Crystal; Symmetry; Functional; Result
Cd3BeSeTe3; #8; DFT-HSE06; "volume of the conventional unit cell 482.4 Å³; number of formula units Z 2"
SiSn; Cm; r2SCAN+rVV10; "unit cell volume 532.7 Å³; number of formula units Z 10"
TaNiCu2; Pmmn; DFT-PBEsol; unit cell volume (8 atoms) 100.7 Å³
GeIrSe; #4; DFT-r2SCAN; "conventional cell volume (12 atoms) 216.6 Å³; volume per atom 18.05 Å³"
Mo4ZrHfO16; #6; SevenNet-0+D3(BJ) (machine-learned potential); "unit cell volume 405.9 Å³; number of formula units Z 1"
PtMnTe2; #51; DFT-PBEsol; volume of the conventional unit cell (8 atoms) 164.9 Å³
Fe2Sr2CP2; #12; DFT-r2SCAN; "cell volume 243.0 Å³; number of atoms in the cell 14"
wurtzite gallium nitride; #186; DFT-r2SCAN; "volume of the conventional unit cell 45.52 Å³; number of atoms in the cell 4"